Crystal	Symmetry	System	Functional	E_vac − E_F [eV]
TaGe	P213, no. 198	(201) facet	DFT-r2SCAN	4.3